At the r2SCAN level, the (10-10) surface of ScTaN2 [P63/mmc] (remark: on (10−10), next to Ta) shows a r2SCAN E_act for H2O_ads dissociation of 0.14 eV, a DFT-r2SCAN energy of side-by-side H2O dissociation products of -3.56 eV and a DFT-r2SCAN transition-state energy for bond cleavage in H2O of -0.617 eV.